Calculated properties

When Sr2AsF [I-42d] is calculated with DFT-r2SCAN, the volume of the unit cell is 422.2 Å³, the number of formula units Z is 4 and the volume per atom is 26.39 Å³.

When rhombohedral Cs6OCl4 [R-3c] is calculated with MACE-MPA-0 (machine-learned potential), the unit cell volume (hexagonal axes, Z = 6) is 2692 Å³.

When orthorhombic In3AlNP3 [Amm2] is calculated with DFT (LDA), the cell volume is 334.3 Å³, the number of atoms in the cell is 16 and the volume per atom is 20.89 Å³.

When orthorhombic KTlInF7 [Amm2] is calculated with SevenNet-l3i5 (machine-learned potential), the conventional cell volume (20 atoms) is 331.2 Å³.